[a search for surface states (r2SCAN+rVV10)] Be4MgTe5 (Cmc21, No. 36) (remark: may differ on a face or cut of like energy): calculated part of the energy gap Eg taken up by surface states = 0.11 eV, calculated band gap narrowing due to occupied surface states = 0.00 eV, calculated band gap narrowing due to unoccupied surface states = 0.11 eV